DFT results

[PBEsol] Ge3MoSiW (space group Cm): volume of the unit cell (12 atoms) = 173.7 Å³
[r2SCAN+U+rVV10] LiMnO2 (space group Pnma): cell volume V = 144.0 Å³, number of atoms in the cell = 16
[WC] TaNbCo6 (space group P4/mmm): cell volume V = 93.05 Å³, number of atoms in the cell = 8
[PBE] Ga2STe (space group Ima2): volume of the unit cell = 424.9 Å³, number of formula units Z = 4
[PBEsol] KTi3O6 (space group P21/m): conventional cell volume = 236.8 Å³, number of formula units Z = 2
[r2SCAN] SrLu2TiO6 (space group P21): conventional cell volume = 250.6 Å³, number of formula units Z = 2
[MACE-MPA-0 (machine-learned potential)] O2Sn (space group P6222): cell volume (Z = 3) = 206.6 Å³, volume per atom = 22.96 Å³
[MACE-MPA-0 (machine-learned potential)] Li2Nb2SSe3 (space group P3m1): volume of the unit cell = 142.8 Å³, number of formula units Z = 1
[r2SCAN] AgCrGeS4 (space group P2/m): unit cell volume = 146.7 Å³, number of formula units Z = 1
[r2SCAN+rVV10] Na3NbO4 (space group C2): conventional cell volume = 387.2 Å³, number of formula units Z = 4, volume per atom = 12.10 Å³
[PBE] Pb3STe2 (space group P-3m1): unit cell volume = 194.6 Å³, number of atoms in the cell = 6
[r2SCAN+rVV10] H3NaSSe (space group C2/m): cell volume V (Z = 4) = 550.3 Å³
[PET-MAD-S 1.6+D3(BJ) (machine-learned potential)] AlInN4Sc2 (space group P-4m2): cell volume = 108.4 Å³, number of formula units Z = 1
[PBE+U] CoCuF6Mn (space group P-31c): conventional cell volume (18 atoms) = 221.9 Å³
[PBEsol] CaGeZn (space group P63/mmc): conventional cell volume = 125.8 Å³, number of atoms in the cell = 6
[MS0] Al2LiPt (space group Fm-3m): unit cell volume (Z = 4) = 219.7 Å³, volume per atom = 13.73 Å³
[PBE+D3(BJ)] rock-salt AsLa (space group Fm-3m): volume of the unit cell = 229.4 Å³, number of formula units Z = 4
[PET-OMAD-S (machine-learned potential)] Ag2CsI3 (space group Cmcm): unit cell volume (Z = 4) = 932.2 Å³
[r2SCAN] Sr2ScOsO6 (space group P21/m): volume of the unit cell (Z = 2) = 255.4 Å³
[r2SCAN] Al3AsInP2Sb (space group Cm): volume of the unit cell = 389.5 Å³, number of formula units Z = 2
[r2SCAN] BaBeSi (space group P63/mmc): volume of the unit cell (6 atoms) = 146.4 Å³
[PET-OMat-S (machine-learned potential)] MoRu (space group P4/mmm): cell volume V (2 atoms) = 29.62 Å³, volume per atom = 14.81 Å³
[r2SCAN] Co4Fe3Zn (space group P4/mmm): unit cell volume = 90.72 Å³, number of atoms in the cell = 8
[r2SCAN+D4] Cu3OCl (space group Cmme): volume of the unit cell (Z = 4) = 324.6 Å³
[r2SCAN] BiTe (space group P63/mmc): conventional cell volume = 133.3 Å³, number of atoms in the cell = 4
[vdW-DF-C09] Ba2LiPd (space group R3m): cell volume V (hexagonal axes, Z = 3) = 410.3 Å³, volume per atom = 34.19 Å³
[r2SCAN+rVV10] Pr6OsBr10 (space group P-1): volume of the conventional unit cell (Z = 1) = 585.1 Å³
[r2SCAN] MgTi5 (space group P-6m2): cell volume = 108.1 Å³, number of formula units Z = 1
[PET-MAD-S 1.6+D3(BJ) (machine-learned potential)] Cd2Hg3S5 (space group R3m): volume of the unit cell (hexagonal axes) = 763.0 Å³, number of atoms in the cell = 30, volume per atom = 25.43 Å³
[SOGGA] H2KP (space group Imm2): cell volume V (8 atoms) = 154.8 Å³
[r2SCAN] Si3Y2 (space group C2/m): unit cell volume (Z = 2) = 198.6 Å³
[r2SCAN] Cu5Ni3 (space group Fmmm): unit cell volume = 352.9 Å³, number of atoms in the cell = 32